DFT results

formula; space group; functional; result
CuInGa4Se8; P-42m; r2SCAN+rVV10 and r2SCAN; "maximum longitudinal piezoelectric modulus e 0.13 C m⁻²; effective d33 along the optimum direction 1.9 pC/N; maximum shear piezoelectric response d_shear 4.0 pC/N; absolute value of the hydrostatic piezoelectric modulus dh 0.0 pC/N; maximum longitudinal piezoelectric voltage coefficient 19.3 mV m/N; maximum piezoelectric coupling k² for the thickness mode 0.2 %"
Rb2Be2Si2O7; No. 34; r2SCAN; "maximum longitudinal piezoelectric modulus e 0.05 C m⁻²; effective d33 along the optimum direction 0.2 pC/N; absolute value of the hydrostatic piezoelectric modulus dh 1.0 pC/N; maximum longitudinal piezoelectric voltage coefficient 4.3 mV m/N; maximum piezoelectric coupling k² for the thickness mode 0.0 %; maximum squared thickness-shear coupling factor 0.0 %"
Be5Te3Se2; No. 119; r2SCAN; "maximum longitudinal piezoelectric modulus e 0.32 C m⁻²; effective d33 along the optimum direction 2.8 pC/N; maximum shear piezoelectric response d_shear 4.9 pC/N; absolute value of the hydrostatic piezoelectric modulus dh 0.0 pC/N; maximum longitudinal piezoelectric voltage coefficient 37.9 mV m/N; maximum piezoelectric coupling k² for the thickness mode 1.0 %"
cinnabar-type mercury(II) oxide; -; r2SCAN+rVV10 and r2SCAN; "maximum longitudinal piezoelectric modulus e 0.02 C m⁻²; effective d33 along the optimum direction 0.3 pC/N; maximum shear piezoelectric response d_shear 1.0 pC/N; absolute value of the hydrostatic piezoelectric modulus dh 0.0 pC/N; maximum longitudinal piezoelectric voltage coefficient 3.5 mV m/N; maximum piezoelectric coupling k² for the thickness mode 0.0 %"
Tl2MoO4; C2; r2SCAN; "maximum longitudinal piezoelectric modulus e 0.41 C m⁻²; effective d33 along the optimum direction 15.1 pC/N; maximum shear piezoelectric response d_shear 23.5 pC/N; absolute value of the hydrostatic piezoelectric modulus dh 12.7 pC/N; maximum longitudinal piezoelectric voltage coefficient 93.9 mV m/N; maximum piezoelectric coupling k² for the thickness mode 2.9 %"
IrSbS; Pca21; r2SCAN; "maximum longitudinal piezoelectric modulus e 0.18 C m⁻²; effective d33 along the optimum direction 0.7 pC/N; maximum shear piezoelectric response d_shear 1.8 pC/N; absolute value of the hydrostatic piezoelectric modulus dh 0.4 pC/N; maximum longitudinal piezoelectric voltage coefficient 4.2 mV m/N; maximum piezoelectric coupling k² for the thickness mode 0.1 %"